crystal, space group, theory, result
tetragonal BiCa4ISe2, I4/mmm, TPSSh, volume 30.4 Å³ per atom
monolayer GaS on W(110), -, r2SCAN+rVV10, unrelaxed work of adhesion 1.150 J m-2; interlayer distance 2.377 Å; work function Φ of the contact 5.042 eV; change in vacuum level upon adsorption of the 2D material -0.781 eV
tetragonal Al4PdRh3, P4/mmm, r2SCAN meta-GGA, density of states at the Fermi level 0.31 per eV per atom
orthorhombic Na2PtSe2, Cmc21, MACE-MPA-0 (machine-learned potential), volume 23.0 Å³ per atom